r2SCAN gives the (11-20) surface of NdPO4 (P6222) (ending in half a plane of O over half a plane of O, half a plane of Nd2P2, half a plane of O, 2 O, half a plane of O and NdP) a surface formation energy of 0.71 J/m^2.